{"compound": "monoclinic TiCl₄", "space_group": "P2₁/c", "method": "r2SCAN+rVV10", "highest lattice vibrational frequency [cm^-1]": 519, "highest longitudinal-optic mode frequency at the Brillouin zone centre [cm^-1]": 519, "first moment of the normalized phonon density of states [cm^-1]": 189, "Debye temperature from the first moment of the phonon density of states [K]": 363, "largest gap in the phonon spectrum [cm^-1]": 239, "ZPE [meV atom⁻¹]": 35.2}
{"compound": "Ca4Cu2Al3", "space_group": "C2/m", "method": "r2SCAN", "electron occupation of the 3d subshell per copper atom": 9.8, "occupied Cu 3d band center relative to the Fermi level [eV]": -3.44, "electron occupation of the 3p subshell per aluminum atom": 3.0, "occupied Al 3p band center relative to the Fermi level [eV]": -2.22}
{"compound": "2H-MoS2", "space_group": "P63/mmc", "system": "Co on Mo's site", "method": "r2SCAN+rVV10 with HSE06 band edges", "(1+/0) CTL above the VBM [eV]": 0.06, "(1+/0) CTL below the CBM [eV]": 1.42, "(0/1−) CTL above the VBM [eV]": 0.67, "(0/1−) CTL below the CBM [eV]": 0.80, "(1−/2−) CTL above the VBM [eV]": 1.00, "(1−/2−) CTL below the CBM [eV]": 0.47}
{"compound": "La₃Al₅O₁₂ garnet", "method": "the study of doping limits (r2SCAN, against HSE06's band edges)", "n-type dopability limit below the conduction-band minimum (CBM) [eV]": -0.39, "p-type doping limit relative to the valence band maximum [eV]": 0.68}
{"compound": "tetragonal AgCuAl₂Te₄", "space_group": "I-4", "system": "Al on the Cu site", "method": "r2SCAN+rVV10 with HSE06 band edges", "(2+/0) CTL above the VBM [eV]": 1.16, "(2+/0) CTL below the CBM [eV]": 0.96, "(0/2−) CTL above the VBM [eV]": 2.07, "(0/2−) CTL below the CBM [eV]": 0.05}
{"compound": "Zr2AlSn3", "space_group": "Amm2", "system": "119Sn Mössbauer spectrum", "method": "r2SCAN", "average isomer shift relative to CaSnO₃ or SnO₂ [mm/s]": 1.94}
{"compound": "orthorhombic Mn₄Co₂Bi", "space_group": "Cmcm", "method": "r2SCAN", "largest atomic magnetic moment [μB]": 3.55, "net magnetization [T]": 0.00, "magnitude of the spin polarization at the Fermi level [%]": 0.00, "ferromagnetic stabilization energy relative to the lowest competing magnetic order [meV per magnetic atom]": -85}
{"compound": "orthorhombic LaRhAl", "space_group": "Pnma", "method": "r2SCAN", "C44 [GPa]": 42.8, "C55 [GPa]": 25.4, "C66 [GPa]": 17.1}
{"compound": "In₀.₆₂₅Ga₀.₃₇₅Se", "space_group": "P6₃/mmc", "system": "random-alloy phase", "method": "r2SCAN+rVV10", "V/N [Å³ per atom]": 27.7}
{"compound": "hexagonal FeNi₃", "space_group": "P6₃/mmc", "method": "r2SCAN", "shortest Ni–Ni distance [angstrom]": 2.46, "nearest-neighbour Fe–Ni distance [angstrom]": 2.49}
{"compound": "monoclinic Ag(IO₃)₂", "space_group": "P2₁", "method": "r2SCAN", "energy above the convex hull [meV atom⁻¹]": 24, "E_coh [eV per atom]": 2.74, "mass density [g/cm³]": 5.34, "DFT+SOC formation energy [eV per atom]": -0.230}
{"compound": "triclinic Na₂MnP₂O₇", "space_group": "P-1", "method": "r2SCAN+U", "K0 [GPa]": 49}
{"compound": "rhombohedral CsBe₂(BO₃)F₂", "space_group": "R32", "method": "r2SCAN", "∂Eg/∂p [meV/GPa]": 155, "calculated band gap volume deformation potential [eV]": -6.54, "calculated volume deformation potential of the minimum direct band gap [eV]": -6.75, "modulus of hydrostatic compression [GPa]": 42.3}
{"compound": "trigonal InSiSe₃", "space_group": "P-31m", "system": "Si vacancy defect, at the chemical potential limit most favorable to the defect", "method": "r2SCAN+rVV10 with HSE06 band edges", "remark": "further charges may be stable", "defect formation energy ΔHD,q (q = +2, EF = EV) [eV]": -0.05, "defect formation energy ΔHD,q (q = +1, EF = EV) [eV]": 0.49, "defect formation energy ΔHD,q (q = 0, EF = EV) [eV]": 1.36, "defect formation energy ΔHD,q (q = -1, EF = EV) [eV]": 2.72, "defect formation energy ΔHD,q (q = -2, EF = EV) [eV]": 3.65}
{"compound": "Cs9Tl4O3", "space_group": "I23", "method": "r2SCAN", "zz component of the O electric-field-gradient tensor in its principal axis system [×10²¹ V/m²]": -1.29, "O quadrupolar asymmetry parameter ηQ": 0.00, "magnitude of CQ(O) [MHz]": 0.800, "highest pure quadrupole resonance frequency of oxygen [MHz]": 0.240}
{"compound": "cubic SrGe₂Br₆", "space_group": "Pa-3", "method": "HSE06", "Raman scattering efficiency of the strongest peak above 50 cm⁻¹ (HSE06) [10⁻⁹ per cm and steradian]": 92.7, "total Raman scattering efficiency above 50 cm⁻¹ (HSE06, LO modes excluded) [10⁻⁹ per cm and steradian]": 423.0, "area of the most intense Raman band as a percentage of the total spectral area (HSE06) [%]": 22, "highest Γ-point phonon frequency without LO–TO splitting (HSE06) [cm^-1]": 236}
{"compound": "tetragonal Al₂TeO₆", "space_group": "P4₂/mnm", "method": "r2SCAN", "mean Al Bader volume [Å3]": 3.2, "mean Te Bader volume [Å3]": 8.2, "mean O Bader volume [Å3]": 12.0}
{"compound": "trigonal Mg₃Sb₂", "space_group": "P-3m1", "method": "r2SCAN", "lowest zone-centre optic mode frequency (negative when imaginary) [cm^-1]": 77.37}
{"compound": "orthorhombic CrSnF₅", "space_group": "Immm", "method": "HSE06", "calculated electronic band gap [eV]": 3.76}
{"compound": "monoclinic Ag₈In₇IrTe₈Se₈", "space_group": "C2", "method": "r2SCAN+rVV10", "V/N [Å³ per atom]": 29.3}
{"compound": "orthorhombic YCoAl₃", "space_group": "Pnma", "method": "r2SCAN", "spectral reflectance R(λ) at 450 nm [%]": 49, "spectral reflectance R(λ) at 550 nm [%]": 45, "spectral reflectance R(λ) at 633 nm [%]": 41, "spectral reflectance R(λ) at 650 nm [%]": 41}
{"compound": "triclinic PdAuBr₄", "space_group": "P-1", "method": "r2SCAN+rVV10", "magnetization M [μ_B/atom]": 0.00}
{"compound": "amorphous La49Hf23Zr16Sc12 oxide", "method": "r2SCAN+rVV10", "remark": "a learned potential made the glass; this method failed its lab check; its conductivities tend to be low", "κ at 300 K in the Allen-Feldman model [W m-1 K-1]": 0.764, "thermal diffusivity α at 300 K [mm²/s]": 0.336}
{"compound": "Cu3Si", "space_group": "I4/mmm", "method": "r2SCAN", "highest lattice vibrational frequency [cm^-1]": 302, "first moment of the normalized phonon density of states [cm^-1]": 187, "Debye temperature from the first moment of the phonon density of states [K]": 358, "largest gap in the phonon spectrum [cm^-1]": 0, "ZPE [meV atom⁻¹]": 34.7, "specific heat at constant volume at 298 K [kJ/(kg K)]": 0.424}
{"compound": "monoclinic Cs₂KH₆N₃", "space_group": "Cm", "method": "PET-OMat-S (machine-learned potential)", "ΔHf [eV per atom]": -0.38}
{"compound": "Pm-3n Mo3Ga(100) on Fm-3m CdO(100)", "method": "r2SCAN+rVV10", "remark": "this method failed a lab check: work of separation", "ideal work of separation (W_sep) [J m⁻²]": 2.32}
{"compound": "cubic ordered InSb₀.₇₅As₀.₂₅", "space_group": "P-43m", "method": "r2SCAN+rVV10", "direction-averaged coefficient of linear thermal expansion (CLTE) at 300 K [ppm/°C]": 5.3, "average linear thermal expansion coefficient between 300 and 1000 K [ppm/°C]": 5.6, "αL (full QHA, 300 K) [ppm/°C]": 5.4, "Grüneisen parameter γ at 300 K": 0.63, "isochoric temperature derivative of pressure at 300 K [MPa/K]": 0.77, "zero-point lattice expansion ΔV/V [% of volume]": 0.27}
{"compound": "monoclinic Sr₂YAg₅S₆", "space_group": "C2/m", "system": "F dopant on a S site, 4i Wyckoff site with reduced coordinates (0.4, 0, 0.27)", "method": "HSE06", "(1+/1−) CTL above the VBM [eV]": 1.48, "(1+/1−) CTL below the CBM [eV]": 0.81}
{"compound": "orthorhombic MgAgZn₂", "space_group": "Cmmm", "method": "r2SCAN+D4", "V/N [Å³ per atom]": 16.2}
{"compound": "monoclinic ordered In₀.₇₅Al₀.₂₅N", "space_group": "Cm", "system": "In vacancy defect, 2a site (0.24, 0, 0.91), in equilibrium with the host's decomposition products", "method": "r2SCAN with HSE06 band edges", "remark": "further charges may be stable", "defect formation energy ΔHD,q (q = +3, EF = EV) [eV]": 2.78, "defect formation energy ΔHD,q (q = +2, EF = EV) [eV]": 3.21, "defect formation energy ΔHD,q (q = +1, EF = EV) [eV]": 3.93, "defect formation energy ΔHD,q (q = -1, EF = EV) [eV]": 6.91, "defect formation energy ΔHD,q (q = -2, EF = EV) [eV]": 8.87}
{"compound": "monoclinic BaVO₂(AsO₄)", "space_group": "P2₁/c", "method": "r2SCAN", "energy above the convex hull [meV atom⁻¹]": 0.0, "E_coh [eV per atom]": 5.35, "mass density [g/cm³]": 4.56}
{"compound": "tetragonal BaZrO₃", "space_group": "I4/mcm", "system": "Dy dopant on a Ba site, at the chemical potential limit most favorable to the defect", "method": "r2SCAN with HSE06 band edges", "remark": "further charges may be stable", "formation energy for EF in the middle of the band gap [eV]": -0.36}